Simulation summary

| crystal | space group | functional | colour CIELAB (L*) | colour CIELAB (a*) | colour CIELAB (b*) | colour CIELAB (C*) |
|---|---|---|---|---|---|---|
| hexagonal YZnAl | P-6m2, No. 187 | r²SCAN | 72 | 6 | 7 | 9 |
| hexagonal V3C2As | P63/mmc, No. 194 | r²SCAN | 76 | 9 | 6 | 10 |
| tetragonal Mg2AgIn | P4/mmm, No. 123 | r²SCAN | 93 | -3 | 2 | 4 |
| orthorhombic Ba2AgAu | Pmc21, No. 26 | r²SCAN | 76 | 2 | 5 | 6 |
| Sc5Cu4Ga | P4/mmm | r²SCAN | 71 | 2 | 8 | 8 |
| orthorhombic MgCoGa4 | Pmma, No. 51 | r²SCAN | 82 | -1 | 1 | 1 |
| tetragonal CaCu2In9 | I41/amd, No. 141 | r²SCAN | 92 | 0.00 | 0.00 | 0.00 |
| monoclinic Ru3Pt2 | C2/m, No. 12 | r²SCAN | 91 | 0.00 | 2 | 2 |
| Cu2Au | I4/mmm | r²SCAN | 86 | 2 | 9 | 9 |
| BaPd2Bi | Pmmn | r2SCAN+rVV10 | 72 | -5 | 10 | 11 |
| SnTeSe4 | P2/m | r2SCAN+rVV10 | 73 | -2 | -3 | 4 |
| orthorhombic ordered Mg1.5Zn4.5Cu | Immm, No. 71 | r²SCAN | 88 | 3 | -3 | 4 |
| orthorhombic ordered Na0.5Li0.5SnS2 | Fmm2, No. 42 | r²SCAN | 60 | 2 | 11 | 12 |
| SrGa2Al | Pnma | r²SCAN | 79 | -2 | -2 | 3 |
| tetragonal Sr2PdAg3Ga4 | P-4m2, No. 115 | r²SCAN | 89 | -2 | 7 | 7 |
| ZrW6Mo5 | Immm | r²SCAN | 80 | 2 | 0.00 | 2 |
| tetragonal Ba2Au3Al4Sn | P-4m2, No. 115 | r²SCAN | 79 | 1 | 6 | 6 |
| ThCr2Si2-type PrCo2Si2 | I4/mmm | r²SCAN | 70 | 0.00 | 3 | 3 |
| monoclinic YNi3CuAl | P2/m, No. 10 | r²SCAN | 82 | -1 | 6 | 6 |
| cubic Ni3Al7 | Im-3m, No. 229 | r²SCAN | 82 | 1 | 3 | 3 |
| orthorhombic Sc6PS4 | Cmcm, No. 63 | r²SCAN | 75 | 2 | 20 | 20 |
| LaGaAl2 | Ama2 | r²SCAN | 83 | 1 | 2 | 2 |
| tetragonal YRh2PtB | P4/mmm, No. 123 | r²SCAN | 80 | -1 | 1 | 1 |
| NbCuSi | Pnma | r²SCAN | 76 | 0.00 | 1 | 1 |